DFT results

At the DFT (PBE) level, Nb9Rh (space group Cmcm) shows a volume of the unit cell of 723.6 Å³ and a number of atoms in the cell of 40.
According to r2SCAN meta-GGA, orthorhombic Ta<sub>3</sub>W<sub>6</sub>NbCo<sub>2</sub> (space group Immm, no. 71) has a volume of the unit cell of 380.2 Å³ and a number of formula units Z of 2.
At the r2SCAN meta-GGA level, hexagonal La<sub>2</sub>Pd<sub>2</sub>SbAs (space group P-6m2, no. 187) shows a volume of the unit cell of 144.3 Å³ and a number of formula units Z of 1.
According to r2SCAN+rVV10, cubic Cs<sub>6</sub>OTe<sub>2</sub> (space group Fm-3m, no. 225) has a volume of the unit cell (Z = 4) of 1481 Å³ and a volume per atom of 41.13 Å³.
According to HSEsol, triclinic Si<sub>4</sub>Sn<sub>3</sub>Ge (space group P1, no. 1) has a volume of the unit cell (8 atoms) of 198.0 Å³ and a volume per atom of 24.75 Å³.
At the MACE-MPA-0 (machine-learned potential) level, monoclinic ZnSiPSb (space group Cc, no. 9) shows a volume of the unit cell (Z = 4) of 373.7 Å³.
According to DFT (PBE), Au has a volume of the unit cell (4 atoms) of 72.76 Å³.
According to EAM (force field), orthorhombic PtPd (space group Pmmn, no. 59) has a volume of the unit cell (4 atoms) of 58.98 Å³.
According to r2SCAN meta-GGA, orthorhombic W<sub>3</sub>Cr<sub>13</sub> (space group Amm2, no. 38) has a volume of the unit cell (Z = 2) of 428.8 Å³.
According to r2SCAN meta-GGA, NdDyMg2 (space group P4/mmm) has a volume of the unit cell of 113.2 Å³ and a number of formula units Z of 1.
According to r2SCAN+rVV10, Re3HSe4 (space group C2/m) has a volume of the unit cell of 652.5 Å³ and a number of atoms in the cell of 32.
At the r2SCAN+U level, triclinic LiFeP<sub>2</sub>O<sub>7</sub> (space group P-1, no. 2) shows a volume of the unit cell of 247.3 Å³ and a number of atoms in the cell of 22.
At the r2SCAN+rVV10 level, monoclinic Bi<sub>5</sub>Ga<sub>2</sub>O<sub>12</sub> (space group C2/m, no. 12) shows a volume of the unit cell of 507.3 Å³ and a number of formula units Z of 2.
According to r2SCAN+rVV10, rhombohedral SnSb<sub>3</sub> (space group R3m, no. 160) has a volume of the unit cell (hexagonal axes, Z = 3) of 355.2 Å³.
According to SevenNet-0 (machine-learned potential), monoclinic FeTi<sub>2</sub>S<sub>4</sub> (space group C2/m, no. 12) has a volume of the unit cell of 220.0 Å³ and a number of atoms in the cell of 14.
At the r2SCAN+rVV10 level, trigonal WFeBi<sub>2</sub> (space group P3, no. 143) shows a volume of the unit cell of 1979 Å³ and a number of atoms in the cell of 80.
At the r2SCAN meta-GGA level, Ba3InN3 (space group P63/m) shows a volume of the unit cell of 337.7 Å³ and a number of formula units Z of 2.
According to PET-OMAD-S (machine-learned potential), L12 TiPt<sub>3</sub> (space group Pm-3m, no. 221) has a volume of the unit cell (Z = 1) of 59.20 Å³.
According to DFT (PBEsol), Ir2Au3 (space group Immm) has a volume of the unit cell (Z = 2) of 158.0 Å³.
According to DFT (PBE), monoclinic CdSnW<sub>2</sub>O<sub>8</sub> (space group P2, no. 3) has a volume of the unit cell (Z = 1) of 166.5 Å³.
At the r2SCAN meta-GGA level, orthorhombic SrCd<sub>3</sub>O<sub>4</sub> (space group Cmmm, no. 65) shows a volume of the unit cell of 222.9 Å³ and a number of atoms in the cell of 16.
According to r2SCAN+U, cubic MnP<sub>2</sub>O<sub>7</sub> (space group Pa-3, no. 205) has a volume of the unit cell (40 atoms) of 489.2 Å³ and a volume per atom of 12.23 Å³.
At the r2SCAN meta-GGA level, tetragonal Zr<sub>2</sub>Ga (space group I4/mcm, no. 140) shows a volume of the unit cell (12 atoms) of 244.1 Å³ and a volume per atom of 20.34 Å³.
At the DFT-LDA level, WMo2 (space group Fmmm) shows a volume of the unit cell (Z = 4) of 182.2 Å³ and a volume per atom of 15.18 Å³.